First-principles data

Li3BiS3 (space group #31) / r2SCAN+rVV10 / volume per atom 20 A^3/atom
BaHfN2 (space group #129) / time-dependent LDA / energy of the dominant peak in the electron energy-loss spectrum from time-dependent DFT 25.5 eV
SnNbS2 (space group #187) / phonons alone in PBEsol, at 300 K / electron mean free path at 300 K 10.7 nm
Fe2ZnAl5 (space group Pnnm) / r2SCAN / enthalpy of formation -0.1 eV/atom
KFe2F7 (space group I4/mmm) / PBE / ρ_calc 3.43 g/cm^3 / E_hull (compound itself excluded from the hull) 93 meV/atom / cohesive energy 4.15 eV/atom
Bi2Se2Te, sheet / PBE0@PBE / ionization energy 6.7 eV
hexagonal diamond Si (space group P63/mmc) / PW91 / lowest optical-branch frequency at the BZ center (negative for an imaginary mode) 103.9 cm^-1
Sr2Sn (space group Fm-3m) / PBE / net magnetic moment μ 0.0 Bohr magnetons per atom
GaPBr (space group P-3m1) / r2SCAN+rVV10, averaged at 300 K / mean hole effective mass m_h* 0.74 m0
KMgP (space group #129) / r2SCAN+rVV10 / shear modulus 22 GPa / E 56 GPa
SrMn2SbAs (space group I4mm) / r2SCAN / max. atomic moment 3.95 μ_B / spontaneous magnetization 0.00 T / energy change from FM to the most stable non-FM ordering -358 meV per magnetic atom
RhPS (space group #29) / r2SCAN / high-frequency dielectric constant ε_∞ 15.21 / lowest zone-center optical phonon frequency 168 cm^-1 / ω_max(Γ) with LO–TO splitting 483 cm^-1 / polar coupling factor 1/ε(∞) − 1/ε(0) 0.0102
MgZnSi2O6 (space group #60) / r2SCAN / volume per atom 11 A^3/atom
AlBAs2 (space group #160), at p = 10 GPa / PBEsol / theoretical energy gap 0.0 eV
Cs2KAlP2 (space group Ibam) / r2SCAN / volume per atom 32 A^3/atom
ZrTiSi4 (space group #11) / optB88-vdW / theoretical energy gap 0.0 eV
TiCuAl (space group #107) / PBEsol / lowest optical-branch frequency at the BZ center (negative for an imaginary mode) 187.4 cm^-1 / phonon-limited in-plane resistivity ρ_ab at 300 K 24.74 uOhm cm / ρ_ph(300 K) along c 20.28 uOhm cm / dimensionless electron–phonon coupling λ_el-ph 0.264 / mean free path l_e of conduction electrons at 300 K 6.260 nm
NaCu2 (space group #191) / PET-OMat-S (machine-learned potential) / volume per atom 18 A^3/atom
half-Heusler LiMgSb (space group F-43m) / PBE / ρ_calc 3.46 g/cm^3 / E_hull (compound itself excluded from the hull) 184 meV/atom / cohesive energy 2.32 eV/atom
CdZnSSe (space group P3m1) / WC / enthalpy of formation -0.6 eV/atom
rock-salt tin monoarsenide / PBEsol / lattice parameter a 5.712 angstrom / ρ_calc 6.901 g/cm^3 / average nearest-neighbour interatomic distance 2.856 angstrom / shortest Sn nearest-neighbour distance 2.856 angstrom / longest Sn bond length in the first coordination shell 2.856 angstrom [observed: a = 5.69 Å (NaCl type (B1))]
tantalum(IV) selenide (TaSe2) (space group #194), nanosheet, layer count 2 / PBE+D3(BJ) / cleavage energy E_cl 0.6 J m-2
Li4SeS (space group #123) / PET-OMAD-S (machine-learned potential) / volume per atom 16 A^3/atom
nickelous sulfate (NiSO4) (space group #63) / HSE06 / net magnetic moment μ 0.3 Bohr magnetons per atom